Simulation summary

Ni3In (Pm-3m), +2.4% uniaxial strain along [001], other dimensions held; MACE-MPA-0 (machine-learned potential); strain energy E$_{s}$ 4.750 meV/atom; longitudinal stress in uniaxial tension (+) or compression (−) 4.692 GPa
Pb6SiO8 (P63mc); r2SCAN meta-GGA; total magnetic moment per atom 0.00 μB/atom
intermetallic CaMg$_{8}$Ni$_{4}$ (I4/mmm); r2SCAN meta-GGA; occupation n_3d per Ni atom 9.1; barycentre of the filled part of the Ni 3d band referenced to the Fermi energy -1.45 eV
Sr2ZnWO6 (I4/m), (100) surface, 8.3 Å film; DFT-LDA; valence band maximum below the vacuum level 5.34 eV